Q: What does HSEsol give for Li$_{5}$CuTe$_{3}$ (lithium copper telluride) [P3m1]?
A: The unit-cell volume is 191.2 Å³ and the number of atoms in the cell is 9.

Task: estimate the HSE06 result for VZn$_{3}$Cu$_{2}$ intermetallic [P4/mmm].
Answer: unit cell volume 78.92 Å³, number of formula units Z 1 and volume per atom 13.15 Å³

Task: estimate the SevenNet-l3i5 (machine-learned potential) result for PdCuPtSn intermetallic [F$\bar{4}$3m].
Answer: unit cell volume 255.8 Å³, number of formula units Z 4 and volume per atom 15.99 Å³

Q: What does PBE give for TiWN [P3m1]?
A: The cell volume (Z = 1) is 36.83 Å³.

Task: estimate the r2SCAN result for RaPb3O4 [P-62c].
Answer: unit cell volume (Z = 2) 349.9 Å³

Q: What does PBEsol give for hexagonal GeO$_{2}$?
A: The unit cell volume (9 atoms) is 122.5 Å³.

Task: estimate the r2SCAN result for MnRu$_{2}$Te (manganese ruthenium telluride) [Fm$\bar{3}$m].
Answer: volume of the conventional unit cell 243.0 Å³ and number of atoms in the cell 16

Task: estimate the HSEsol result for Ca$_{2}$SnSe$_{4}$ (calcium tin selenide) [Cmmm].
Answer: unit cell volume (Z = 2) 390.7 Å³ and volume per atom 27.91 Å³

Q: What does HISS give for W2AlNi [Pmm2]?
A: The unit cell volume is 56.50 Å³, the number of formula units Z is 1 and the volume per atom is 14.13 Å³.

Task: estimate the r2SCAN+rVV10 result for ReCl$_{4}$ (rhenium chloride) [Cmmm].
Answer: unit cell volume (20 atoms) 457.2 Å³

Task: estimate the LDA result for Ca$_{2}$PtInN (calcium platinum indium nitride) [P4/mmm].
Answer: unit cell volume 93.63 Å³, number of formula units Z 1 and volume per atom 18.73 Å³

Task: estimate the CHGNet 0.3.0 (machine-learned potential) result for Sc$_{2}$InN$_{3}$ (scandium indium nitride) [P$\bar{3}$m1].
Answer: volume of the conventional unit cell (Z = 1) 72.03 Å³

Q: What does r2SCAN give for CoNi$_{3}$Pd$_{4}$ intermetallic [C2/m]?
A: The unit cell volume is 209.0 Å³ and the number of formula units Z is 2.

Task: estimate the r2SCAN result for V$_{5}$Ge$_{3}$C [P6$_{3}$/mcm].
Answer: unit cell volume (Z = 2) 228.6 Å³ and volume per atom 12.70 Å³

Q: What does r2SCAN give for olivine-type NaYGeO$_{4}$?
A: The conventional cell volume (28 atoms) is 387.0 Å³ and the volume per atom is 13.82 Å³.

Q: What does PBE give for BaAl4Si3 [P4/mmm]?
A: The cell volume V is 174.0 Å³ and the number of formula units Z is 1.

Task: estimate the r2SCAN result for CaTiO2 [P-6m2].
Answer: volume of the unit cell 44.48 Å³ and number of atoms in the cell 4

Task: estimate the r2SCAN+rVV10 result for Sn$_{3}$Te$_{4}$ (tin telluride) [R$\bar{3}$m].
Answer: cell volume (hexagonal axes, Z = 3) 691.2 Å³

Q: What does r2SCAN give for SrSbS$_{3}$ [Pnma]?
A: The unit cell volume (20 atoms) is 466.8 Å³.

Task: estimate the SevenNet-0 (machine-learned potential) result for cotunnite-type ZrO$_{2}$.
Answer: volume of the conventional unit cell 126.8 Å³ and number of formula units Z 4

Task: estimate the r2SCAN result for CaTeO$_{4}$ [Pbcn].
Answer: cell volume (24 atoms) 332.4 Å³ and volume per atom 13.85 Å³

Q: What does r2SCAN give for YRh$_{3}$P (yttrium rhodium phosphide) [I4mm]?
A: The unit-cell volume is 163.4 Å³, the number of atoms in the cell is 10 and the volume per atom is 16.34 Å³.

Q: What does HSE06 give for Ca$_{4}$Zn$_{2}$N$_{2}$BiSb [Pm]?
A: The conventional cell volume is 224.0 Å³ and the number of atoms in the cell is 10.

Q: What does r2SCAN give for PdAu$_{4}$In intermetallic [C2/m]?
A: The cell volume V (12 atoms) is 210.4 Å³ and the volume per atom is 17.53 Å³.